First-principles data

Q: What does MACE-MPA-0 (machine-learned potential) give for MgCdS₂ (R3m, No. 160)?
A: The energy relative to the P-4m2 structure is 5.20 meV/atom.